r²SCAN+U predicts that KCrO2 (R-3m) (at 600 K) has a median speed (heat carriers along the best direction) of 3.0 km/s and a median lifetime (heat carriers along the best direction) of 2.4 ps. r²SCAN+rVV10 gives beta-indium monoselenide (at 300 K) a median speed (heat carriers along the worst direction) of 0.87 km/s and a median lifetime (heat carriers along the worst direction) of 80 ps. r²SCAN+U gives the manganese tantalum oxide MnTaO$_4$ (#12) (at 300 K) a median speed (heat carriers along the worst direction) of 2.3 km/s and a median lifetime (heat carriers along the worst direction) of 11 ps. r²SCAN gives AgPd$_2$(PO$_4$)$_2$ (#70) (at 300 K) a median speed (heat carriers along the best direction) of 2.2 km/s and a median lifetime (heat carriers along the best direction) of 15 ps. r²SCAN predicts that NaNbSeS (#186) (at 600 K) has a median speed (heat carriers along the worst direction) of 1.4 km/s and a median lifetime (heat carriers along the worst direction) of 4.8 ps. r²SCAN gives BaBOF$_3$ (#14) (at 300 K) a median speed (heat carriers along the worst direction) of 1.7 km/s and a median lifetime (heat carriers along the worst direction) of 5.0 ps. r²SCAN gives EuBi2O4I (P4/mmm) (at 600 K) a median speed (heat carriers along the worst direction) of 1.5 km/s and a median lifetime (heat carriers along the worst direction) of 18 ps. r²SCAN gives Zr2Al4C5 (R-3m) (at 300 K) a median speed (heat carriers along the worst direction) of 3.2 km/s and a median lifetime (heat carriers along the worst direction) of 19 ps.